- ilmenite ZnSnO3, T = 600 K: DFT (r2SCAN) lattice component of thermal conductivity (κl) 3.4 W m-1 K-1, kL (no isotope scattering) 3.4 W m-1 K-1, κL at 100 nm grain size 2.7 W m-1 K-1, phononic thermal diffusivity 1.0 mm²/s, ρc_v 3.39 MJ/(m³ K), anharmonic linewidth/frequency (heat-capacity-weighted, %) 5.1
- Yb2Ru2O7 in Fd-3m, at 300 K: DFT (r2SCAN) lattice component of thermal conductivity (κl) 4.5 W m-1 K-1, kL (no isotope scattering) 4.5 W m-1 K-1, κL at 100 nm grain size 2.7 W m-1 K-1, phononic thermal diffusivity 1.6 mm²/s, ρc_v 2.79 MJ/(m³ K), anharmonic linewidth/frequency (heat-capacity-weighted, %) 2.9
- BaSn(PO4)2 in P-3, #147, T = 600 K: DFT (r2SCAN) lattice component of thermal conductivity (κl) 1.4 W m-1 K-1, kL (no isotope scattering) 1.4 W m-1 K-1, κL at 100 nm grain size 1.2 W m-1 K-1, phononic thermal diffusivity 0.52 mm²/s, ρc_v 2.63 MJ/(m³ K), anharmonic linewidth/frequency (heat-capacity-weighted, %) 6.7
- YSiTe3 in P-31m, #162, T = 600 K: r2SCAN+rVV10 lattice thermal conductivity along the a axis 2.1 W m-1 K-1, lattice thermal conductivity along the b axis 2.1 W m-1 K-1, LTC along the c-axis 0.56 W m-1 K-1
- ThSe3 in P21/m, #11, T = 300 K: r2SCAN+rVV10 lattice thermal conductivity along the a axis 3.2 W m-1 K-1, lattice thermal conductivity along the b axis 4.7 W m-1 K-1, LTC along the c-axis 0.75 W m-1 K-1
- AlF3 in Cmcm, at 300 K: DFT (r2SCAN) lattice thermal conductivity along the a axis 10 W m-1 K-1, lattice thermal conductivity along the b axis 8.7 W m-1 K-1, LTC along the c-axis 14 W m-1 K-1 [expt.: AlF3 (phase not stated): thermal conductivity 0.31 W/(m K) (cross-plane, 0.194-0.544 um film on sapphire)]
- Sr4SnSe5 in I4, #79, T = 600 K: r2SCAN+rVV10 lattice component of thermal conductivity (κl) 1.5 W m-1 K-1, kL (no isotope scattering) 1.5 W m-1 K-1, κL at 100 nm grain size 1.3 W m-1 K-1, phononic thermal diffusivity 1.1 mm²/s, ρc_v 1.37 MJ/(m³ K), anharmonic linewidth/frequency (heat-capacity-weighted, %) 7.9
- Li4PbO4 in Cmcm, #63, T = 300 K: DFT (r2SCAN) lattice component of thermal conductivity (κl) 7.9 W m-1 K-1, kL (no isotope scattering) 8.0 W m-1 K-1, κL at 100 nm grain size 4.4 W m-1 K-1, phononic thermal diffusivity 2.8 mm²/s, ρc_v 2.83 MJ/(m³ K), anharmonic linewidth/frequency (heat-capacity-weighted, %) 1.8
- InGaAlSb3 in Imm2, #44, T = 600 K: r2SCAN+rVV10 lattice thermal conductivity along the a axis 7.0 W m-1 K-1, lattice thermal conductivity along the b axis 7.2 W m-1 K-1, LTC along the c-axis 4.5 W m-1 K-1
- Mn5CrO12 in C2/m, #12, T = 300 K: r2SCAN+U+rVV10 lattice component of thermal conductivity (κl) 55 W m-1 K-1, kL (no isotope scattering) 55 W m-1 K-1, κL at 100 nm grain size 33 W m-1 K-1, phononic thermal diffusivity 20 mm²/s, ρc_v 2.73 MJ/(m³ K), anharmonic linewidth/frequency (heat-capacity-weighted, %) 0.61
- YSc(AsO4)2 in I-4m2, #119, T = 300 K: DFT (r2SCAN) lattice component of thermal conductivity (κl) 7.1 W m-1 K-1, kL (no isotope scattering) 7.1 W m-1 K-1, κL at 100 nm grain size 5.1 W m-1 K-1, phononic thermal diffusivity 2.9 mm²/s, ρc_v 2.45 MJ/(m³ K), anharmonic linewidth/frequency (heat-capacity-weighted, %) 2.0
- Sr2TcO4 in I4/mmm, at 600 K: DFT (r2SCAN) lattice thermal conductivity along the a axis 3.1 W m-1 K-1, lattice thermal conductivity along the b axis 3.1 W m-1 K-1, LTC along the c-axis 2.7 W m-1 K-1